DFT-r2SCAN gives BaO4Sc2 in C2/c a calculated Eg of 4.43 eV. DFT-HSE06 predicts that BiBr6InMg in P-31c has a calculated Eg of 3.04 eV. r²SCAN+rVV10 gives VMnFeMg in F-43m (remark: doubtful) a calculated Eg of 0.00 eV. DFT-HSE06 gives barium iron tantalate in Fm-3m (remark: not the ground state) a calculated Eg of 2.89 eV.